1. La2P3N7 (space group C2/c), at 300 K: r²SCAN κ$_{L}$ 15 W/(m K), lattice contribution to thermal conductivity in the isotopically pure limit 15 W/(m K), κ$_{L}$ at 100 nm grain size 7.6 W/(m K), thermal diffusivity α (lattice only) 7.3 mm²/s, volumetric heat capacity at constant volume 2.08 MJ/(m³ K), heat-capacity-weighted anharmonic phonon linewidth as a percentage of frequency 0.85
2. BeSe (space group P4$_{2}$/mnm), at a temperature of 600 K: r²SCAN phonon thermal conductivity along the a axis 14 W/(m K), lattice thermal conductivity along the b axis 14 W/(m K), κ$_{L}$,c 25 W/(m K)
3. BiZnO$_{3}$ (space group R3), at a temperature of 300 K: r²SCAN κ$_{L}$ 2.0 W/(m K), lattice contribution to thermal conductivity in the isotopically pure limit 2.0 W/(m K), κ$_{L}$ at 100 nm grain size 1.6 W/(m K), thermal diffusivity α (lattice only) 0.72 mm²/s, volumetric heat capacity at constant volume 2.76 MJ/(m³ K), heat-capacity-weighted anharmonic phonon linewidth as a percentage of frequency 6.9
4. Na$_{2}$ZnSi$_{2}$O$_{6}$ (space group Fdd2), at a temperature of 300 K: r²SCAN κ$_{L}$ 2.6 W/(m K), lattice contribution to thermal conductivity in the isotopically pure limit 2.6 W/(m K), κ$_{L}$ at 100 nm grain size 2.0 W/(m K), thermal diffusivity α (lattice only) 1.1 mm²/s, volumetric heat capacity at constant volume 2.28 MJ/(m³ K), heat-capacity-weighted anharmonic phonon linewidth as a percentage of frequency 3.5
5. Be2SnSiAs4 (space group I-4), at 600 K: r²SCAN κ$_{L}$ 15 W/(m K), lattice contribution to thermal conductivity in the isotopically pure limit 16 W/(m K), κ$_{L}$ at 100 nm grain size 6.7 W/(m K), thermal diffusivity α (lattice only) 7.9 mm²/s, volumetric heat capacity at constant volume 1.93 MJ/(m³ K), heat-capacity-weighted anharmonic phonon linewidth as a percentage of frequency 1.1
6. AgPdInO$_{4}$ (space group Imma), at a temperature of 300 K: r²SCAN phonon thermal conductivity along the a axis 5.1 W/(m K), lattice thermal conductivity along the b axis 4.0 W/(m K), κ$_{L}$,c 2.8 W/(m K)
7. BaSrTa$_{2}$O$_{7}$ (space group Immm), at a temperature of 300 K: r²SCAN phonon thermal conductivity along the a axis 6.0 W/(m K), lattice thermal conductivity along the b axis 4.9 W/(m K), κ$_{L}$,c 1.9 W/(m K)
8. LuOBr (space group P4/nmm), at a temperature of 600 K: r²SCAN+rVV10 phonon thermal conductivity along the a axis 3.8 W/(m K), lattice thermal conductivity along the b axis 3.8 W/(m K)
9. Ca4As2Te (space group Fd-3m), at 600 K: r²SCAN+rVV10 κ$_{L}$ 1.6 W/(m K), lattice contribution to thermal conductivity in the isotopically pure limit 1.6 W/(m K), κ$_{L}$ at 100 nm grain size 1.3 W/(m K), thermal diffusivity α (lattice only) 1.4 mm²/s, volumetric heat capacity at constant volume 1.18 MJ/(m³ K), heat-capacity-weighted anharmonic phonon linewidth as a percentage of frequency 3.0
10. goethite (FeO(OH)) (space group Pnma), at a temperature of 300 K: r²SCAN+U phonon thermal conductivity along the a axis 10 W/(m K), lattice thermal conductivity along the b axis 20 W/(m K), κ$_{L}$,c 11 W/(m K) [experimental value: thermal conductivity = 2.91 W/(m K) (goethite, polycrystal, 298 K)]
11. LaAlTe$_{3}$ (space group C2/m), at a temperature of 300 K: r²SCAN+rVV10 phonon thermal conductivity along the a axis 1.5 W/(m K), lattice thermal conductivity along the b axis 1.5 W/(m K), κ$_{L}$,c 1.7 W/(m K)
12. Gd$_{4}$Si$_{3}$S$_{12}$ (space group R3c), at a temperature of 600 K: r²SCAN κ$_{L}$ 0.44 W/(m K), lattice contribution to thermal conductivity in the isotopically pure limit 0.44 W/(m K), κ$_{L}$ at 100 nm grain size 0.42 W/(m K), thermal diffusivity α (lattice only) 0.23 mm²/s, volumetric heat capacity at constant volume 1.86 MJ/(m³ K), heat-capacity-weighted anharmonic phonon linewidth as a percentage of frequency 7.1
13. Na$_{3}$AuO$_{2}$ (space group P4$_{2}$/mnm), at a temperature of 300 K: r²SCAN phonon thermal conductivity along the a axis 2.8 W/(m K), lattice thermal conductivity along the b axis 2.8 W/(m K), κ$_{L}$,c 3.4 W/(m K)
14. Sc6WO12 (space group R-3), at 600 K: r²SCAN phonon thermal conductivity along the a axis 3.1 W/(m K), lattice thermal conductivity along the b axis 3.1 W/(m K), κ$_{L}$,c 3.8 W/(m K)
15. Sr$_{2}$Bi$_{2}$O$_{5}$ (space group P2$_{1}$/m), at a temperature of 600 K: r²SCAN phonon thermal conductivity along the a axis 1.2 W/(m K), lattice thermal conductivity along the b axis 1.9 W/(m K), κ$_{L}$,c 1.9 W/(m K)
16. Ba$_{3}$MnUS$_{6}$ (space group R-3c), at a temperature of 600 K: r²SCAN+rVV10 phonon thermal conductivity along the a axis 0.95 W/(m K), lattice thermal conductivity along the b axis 0.95 W/(m K), κ$_{L}$,c 1.3 W/(m K)
17. Sr2GeSe4 (space group Ama2), at 300 K: r²SCAN+rVV10 phonon thermal conductivity along the a axis 0.62 W/(m K), lattice thermal conductivity along the b axis 0.58 W/(m K), κ$_{L}$,c 0.61 W/(m K)
18. Sr$_{2}$ZnAsP (space group Cmc2$_{1}$), at a temperature of 600 K: r²SCAN+rVV10 κ$_{L}$ 0.91 W/(m K), lattice contribution to thermal conductivity in the isotopically pure limit 0.91 W/(m K), κ$_{L}$ at 100 nm grain size 0.80 W/(m K), thermal diffusivity α (lattice only) 0.58 mm²/s, volumetric heat capacity at constant volume 1.58 MJ/(m³ K), heat-capacity-weighted anharmonic phonon linewidth as a percentage of frequency 6.7
19. MgFeCrO$_{4}$ (space group P4$_{1}$22), at a temperature of 600 K: r²SCAN+U phonon thermal conductivity along the a axis 14 W/(m K), lattice thermal conductivity along the b axis 14 W/(m K), κ$_{L}$,c 15 W/(m K)
20. chalcopyrite Ga2AsP (space group I-42d), at 600 K: r²SCAN phonon thermal conductivity along the a axis 18 W/(m K), lattice thermal conductivity along the b axis 18 W/(m K), κ$_{L}$,c 18 W/(m K)
21. NiGe3P4 (space group I-42m), at 300 K: r²SCAN κ$_{L}$ 50 W/(m K), lattice contribution to thermal conductivity in the isotopically pure limit 56 W/(m K), κ$_{L}$ at 100 nm grain size 16 W/(m K), thermal diffusivity α (lattice only) 26 mm²/s, volumetric heat capacity at constant volume 1.91 MJ/(m³ K), heat-capacity-weighted anharmonic phonon linewidth as a percentage of frequency 0.50
22. orthorhombic Rb2PrCl5 (space group #62), at T = 300 K: r²SCAN+rVV10 phonon thermal conductivity along the a axis 0.57 W/(m K), lattice thermal conductivity along the b axis 0.96 W/(m K), κ$_{L}$,c 0.61 W/(m K)
23. orthorhombic MgSiO$_{3}$ perovskite, at a temperature of 600 K: r²SCAN κ$_{L}$ 7.7 W/(m K), lattice contribution to thermal conductivity in the isotopically pure limit 7.7 W/(m K), κ$_{L}$ at 100 nm grain size 6.4 W/(m K), thermal diffusivity α (lattice only) 1.7 mm²/s, volumetric heat capacity at constant volume 4.50 MJ/(m³ K), heat-capacity-weighted anharmonic phonon linewidth as a percentage of frequency 2.9
24. perovskite Mn$_{2}$FeSbO$_{6}$, at a temperature of 300 K: r²SCAN+U phonon thermal conductivity along the a axis 3.2 W/(m K), lattice thermal conductivity along the b axis 3.4 W/(m K), κ$_{L}$,c 3.4 W/(m K)